Computed values

[DFT (r2SCAN)] LiPaSe2 [R-3m, No. 166]: volume of the unit cell (hexagonal axes, 12 atoms) = 277.6 Å³
[DFT (r2SCAN)] antimony telluride [R-3c, No. 167]: unit-cell volume (hexagonal axes, Z = 6) = 1088 Å³, volume per atom = 36.27 Å³
[DFT (PBEsol)] Cs2NaAlCl6 [Fm-3m, No. 225]: unit-cell volume = 1062 Å³, number of atoms in the cell = 40
[r²SCAN+U] CaCuO2 [P4/mmm]: unit cell volume = 46.72 Å³, number of formula units Z = 1, volume per atom = 11.68 Å³
[DFT (PBE)] Pb2HfRuO6 [P4/mmm, No. 123]: unit cell volume (10 atoms) = 134.5 Å³
[DFT (r2SCAN)] L10 AuCu [P4/mmm, No. 123]: volume of the unit cell = 29.03 Å³, number of atoms in the cell = 2
[DFT (PBEsol)] OsSbS [P2_1/c, No. 14]: unit cell volume = 220.3 Å³, number of atoms in the cell = 12
[EAM (force field)] CoCu2Al [R3m, No. 160]: unit cell volume (hexagonal axes, Z = 3) = 153.5 Å³, volume per atom = 12.79 Å³
[PET-OMat-S (machine-learned potential)] Ag [Im-3m]: unit cell volume (2 atoms) = 35.81 Å³
[PET-OMat-S (machine-learned potential)] K2Tl3 [I4/mmm, No. 139]: conventional cell volume (Z = 4) = 833.1 Å³, volume per atom = 41.65 Å³
[DFT (r2SCAN)] MgCd3Zr4Bi4 [Amm2]: cell volume V = 604.2 Å³, number of formula units Z = 2
[PBE+D3(BJ)] AgCuAu2Sn2 [Immm, No. 71]: volume of the unit cell (12 atoms) = 230.7 Å³
[hybrid DFT (HSE06)] ZrNbTi2V2Ru2 [P-4m2, No. 115]: cell volume V = 128.5 Å³, number of atoms in the cell = 8, volume per atom = 16.06 Å³
[hybrid DFT (HSE06)] Li4WO5 [I4]: volume of the conventional unit cell = 178.4 Å³, number of atoms in the cell = 20, volume per atom = 8.920 Å³
[DFT (PBEsol)] Ba3GeO [Pm-3m, No. 221]: cell volume V = 149.1 Å³, number of atoms in the cell = 5, volume per atom = 29.82 Å³
[DFT (PBEsol)] W2PtGa5 [P4/mmm, No. 123]: volume of the unit cell = 121.0 Å³, number of atoms in the cell = 8, volume per atom = 15.13 Å³
[hybrid DFT (HSE06)] BaMgAg2Au [Imm2, No. 44]: unit-cell volume (Z = 2) = 255.5 Å³
[DFT (r2SCAN)] K2PtC2 [P-3m1]: unit cell volume (5 atoms) = 118.6 Å³
[DFT (PBEsol)] Sr2SbSnP [P2_1/m, No. 11]: unit cell volume (10 atoms) = 323.5 Å³
[hybrid DFT (HSE06)] CaMoN3 [C2/m]: unit-cell volume (20 atoms) = 277.6 Å³
[DFT (r2SCAN)] Er2Co3Si5 [C2/c]: unit cell volume (40 atoms) = 574.0 Å³
[MACE-MPA-0 (machine-learned potential)] Fe2Rh2Pd3 [R3m, No. 160]: unit cell volume (hexagonal axes) = 301.3 Å³, number of atoms in the cell = 21, volume per atom = 14.35 Å³
[DFT (r2SCAN)] BeSiSe3 [Cc]: volume of the conventional unit cell = 439.6 Å³, number of formula units Z = 4
[MACE-MPA-0 (machine-learned potential)] gold [Fm-3m, No. 225]: cell volume V = 72.33 Å³, number of atoms in the cell = 4